[SCAN+rVV10] K2PdF6 (No. 225): volume of the unit cell (Z = 4) = 524.6 Å³
[r2SCAN meta-GGA] Ga (No. 191): volume of the unit cell = 170.8 Å³, number of atoms in the cell = 8, volume per atom = 21.35 Å³
[r2SCAN meta-GGA] Mo4Rh8Co3Ni (No. 8) (remark: doubtful): volume of the unit cell = 427.6 Å³, number of atoms in the cell = 32
[r²SCAN+D3(BJ)-ATM] ZnGeN2 (No. 187): volume of the unit cell = 50.61 Å³, number of atoms in the cell = 4, volume per atom = 12.65 Å³
[r²SCAN+U+rVV10] VO2(M1) (P21/c): volume of the unit cell (Z = 4) = 117.7 Å³
[r²SCAN+rVV10] Rb2TlAuS2 (C2/c): volume of the unit cell (24 atoms) = 772.3 Å³, volume per atom = 32.18 Å³
[optB86b-vdW] marcasite-type RuSb2 (Pnnm): volume of the unit cell (6 atoms) = 129.1 Å³, volume per atom = 21.51 Å³
[r2SCAN meta-GGA] TiO2 (No. 58): volume of the unit cell (Z = 6) = 209.7 Å³, volume per atom = 11.65 Å³
[DFT-LDA] PbAs (No. 194): volume of the unit cell (Z = 2) = 101.4 Å³, volume per atom = 25.36 Å³
[SevenNet-l3i5 (machine-learned potential)] BaAlSiF (P4/nmm): volume of the unit cell = 176.4 Å³, number of formula units Z = 2
[r²SCAN+rVV10] Ga4SbSe3 (No. 139): volume of the unit cell (Z = 2) = 336.0 Å³
[DFT (PBEsol)] rutile-type IrO2: volume of the unit cell (6 atoms) = 63.06 Å³
[Tersoff (force field)] SiGe (No. 156): volume of the unit cell (12 atoms) = 255.3 Å³
[PET-OMat-S (machine-learned potential)] K3SbTe4 (No. 217): volume of the unit cell (Z = 2) = 647.2 Å³, volume per atom = 40.45 Å³
[r²SCAN+rVV10] Ag2CdGeTe2Se2 (No. 42): volume of the unit cell = 919.4 Å³, number of formula units Z = 4
[r²SCAN+rVV10] W2SiTeSe5 (No. 3): volume of the unit cell (Z = 2) = 485.8 Å³